Computed values

crystal; symmetry; functional; result
RbMgSF; P3m1; r²SCAN; net magnetic moment μ 0.00 Bohr magnetons per atom
cubic NaPF6; Fm-3m; r2SCAN, of the electrons alone, at long wavelengths; "RI 1.284; n_max − n_min 0.000"